Computed values

A Cl-on-F substitution in t-aluminium trifluoride (site 8j at 0.12 0.12 0.09) was studied in r²SCAN with HSE06 band edges, where its zero-phonon transition energy for electron capture by the q = +1 defect equals 8.18 eV, its reorganization energy for electron capture by the q = +1 defect equals 1.65 eV, its ⟨ħω⟩ (e⁻ capture, initial q = +1) equals 63 meV, its lower limit of the Huang-Rhys parameter for electron capture at q = +1 equals 26.4 and its luminescence band maximum for radiative capture of an electron by the defect with charge +1 equals 6.52 eV.

Fm-3m Au (110) on a R3m BaTiO$_{3}$ (11-20) substrate was studied in r²SCAN+rVV10 (remark: this method failed a lab check: work of separation), where its work of separation W$_{sep}$ equals 0.876 J m⁻².

Within DFT (r2SCAN), Au$_{4}$Mg$_{3}$Y$_{2}$ (P-3m1) is found to have a per-atom electron population of the occupied Y(4d) states of 2.4, a band center ε_4d − E$_{F}$ of occupied Y states of -2.41 eV, a per-atom electron population of the occupied Au(5d) states of 9.7 and a band center ε_5d − E$_{F}$ of occupied Au states of -4.95 eV.

Within DFT (r2SCAN), GaSiTi (Cmcm) (at 12 GPa) is found to have a lowest zone-centre optic mode frequency (negative when imaginary) of 129.7 1/cm.